Calculated properties

Calculations on HfPtNiCu in Pmmm, no. 47 with SevenNet-0 (machine-learned potential) yield a unit-cell volume of 59.39 Å³, a number of atoms in the cell of 4 and a volume per atom of 14.85 Å³.
Calculations on Cs₂NiI₆ in Fm3̄m, no. 225 with r2SCAN+rVV10 yield a unit-cell volume (Z = 4) of 1388 Å³ and a volume per atom of 38.56 Å³.
Calculations on Zr₃SnO₈ in I4̄2m, no. 121 with r2SCAN meta-GGA yield a unit-cell volume of 273.6 Å³ and a number of formula units Z of 2.
Calculations on Y3ScO6 in Ia-3 with r2SCAN meta-GGA yield a unit-cell volume of 1131 Å³ and a number of formula units Z of 8.